Computed values

Q: What does r²SCAN give for Ca2NiGa (space group R3m, rhombohedral)?
A: The plasma energy is 4.5 eV, the root mean square Fermi speed is 0.51 ×10⁶ m/s, the states of both spins at Fermi level is 0.82 per eV per atom, the electron phonon coupling lambda is 0.57, the transport electron phonon coupling is 0.52 and the phonon energy below which half of the transport coupling lies is 11 meV.